Calculated properties

According to rVV10, Ge2PtS2Te2 [C2/m, no. 12] has a unit cell volume of 345.1 Å³ and a number of formula units Z of 2. According to PBEsol, Zn2Ru [P4/mmm, no. 123] has a unit cell volume of 49.95 Å³ and a number of atoms in the cell of 3. At the r2SCAN level, TlY2CsSe4 [P-6m2, no. 187] shows a cell volume of 246.6 Å³ and a number of atoms in the cell of 8. According to PBE, Y2FeC4 [Ibam] has a unit cell volume of 362.9 Å³, a number of atoms in the cell of 28 and a volume per atom of 12.96 Å³. According to PBEsol, GaHg2NaO4 [I-42m, no. 121] has a cell volume V (16 atoms) of 244.7 Å³. At the r2SCAN level, La3YSi4 [Amm2] shows a unit cell volume (16 atoms) of 395.8 Å³. At the PET-OMAD-S (machine-learned potential) level, ordered Ca0.5Sr0.5ZrO3 [P4/mmm, no. 123] shows a cell volume (10 atoms) of 139.0 Å³ and a volume per atom of 13.90 Å³. According to BLYP, silver aluminium telluride [P3m1, no. 156] has a volume of the unit cell of 139.6 Å³ and a number of formula units Z of 1. According to rev-vdW-DF2, CdBaAsF [P4/nmm, no. 129] has a conventional cell volume of 191.6 Å³ and a number of formula units Z of 2. At the PET-MAD-S 1.6 (machine-learned potential) level, ZrTl2Ga [Fmmm] shows a volume of the conventional unit cell (Z = 4) of 348.5 Å³. At the AM05 level, AlB2-type HfB2 [P6/mmm] shows a conventional cell volume (3 atoms) of 29.24 Å³. According to r2SCAN+rVV10, In2MnKCl5 [P4/mmm, no. 123] has a unit cell volume of 258.6 Å³ and a number of formula units Z of 1. According to r2SCAN, BaLa4Au5 [P4/mmm] has a volume of the unit cell of 278.0 Å³ and a number of formula units Z of 1. According to rev-vdW-DF2, SrCsBrCl2 [P4mm, no. 99] has a cell volume of 192.7 Å³ and a number of formula units Z of 1. At the SCAN+rVV10 level, Ga4GeO4 [I-4, no. 82] shows a unit cell volume of 279.0 Å³ and a number of formula units Z of 2. According to PET-OMat-S (machine-learned potential), BaZnGe [P-6m2] has a unit cell volume (Z = 1) of 85.01 Å³. At the r2SCAN+rVV10 level, C10H8Au2Br6N2 [C2/c] shows a unit-cell volume (Z = 4) of 1746 Å³ and a volume per atom of 15.59 Å³. At the r2SCAN level, HfZr3C4 [R-3m] shows a cell volume (hexagonal axes, 24 atoms) of 310.3 Å³ and a volume per atom of 12.93 Å³. According to PET-OMAD-S (machine-learned potential), Bi3W6Hf6Sb [R3, no. 146] has a unit cell volume (hexagonal axes, Z = 3) of 907.4 Å³. According to r2SCAN, Ca2HgGa [Fm-3m] has a cell volume (Z = 4) of 407.8 Å³ and a volume per atom of 25.49 Å³. According to PET-OMat-S+D3(BJ) (machine-learned potential), Cu3VSSe3 [R3m] has a cell volume (hexagonal axes, 24 atoms) of 478.8 Å³ and a volume per atom of 19.95 Å³. At the HSE06 level, SrMo2O11Se2 [P-1, no. 2] shows a volume of the conventional unit cell (32 atoms) of 512.6 Å³. At the LDA level, Ir4MgZnAl2 [I4/mmm] shows a cell volume V of 212.5 Å³ and a number of formula units Z of 2. At the PBEsol level, ordered AlP0.25As0.5Sb0.25 [I-42m, no. 121] shows a cell volume V (16 atoms) of 379.0 Å³ and a volume per atom of 23.69 Å³. According to r2SCAN, RhNi3H4 [Pm-3m, no. 221] has a conventional cell volume of 54.24 Å³ and a number of atoms in the cell of 8. At the PET-OMAD-S (machine-learned potential) level, SiSn [P-6m2] shows a volume of the unit cell (4 atoms) of 107.4 Å³ and a volume per atom of 26.84 Å³. At the HSEsol level, Cu4TiSe4 [P-43m] shows a unit-cell volume (Z = 1) of 174.2 Å³. According to r2SCAN, HgSrBr4 [I41/a, no. 88] has a unit cell volume (24 atoms) of 783.6 Å³. At the r2SCAN level, L12 Rh3Ta [Pm-3m, no. 221] shows a volume of the conventional unit cell of 57.68 Å³ and a number of formula units Z of 1. At the PET-OMat-S+D3(BJ) (machine-learned potential) level, wurtzite InP [P63mc] shows a conventional cell volume of 102.3 Å³ and a number of formula units Z of 2. According to r2SCAN, Pb2Si5O12 [I-4, no. 82] has a cell volume of 1218 Å³ and a number of atoms in the cell of 76. At the HSE06 level, Sr3GeO5 [P-43m] shows a volume of the unit cell (9 atoms) of 149.0 Å³.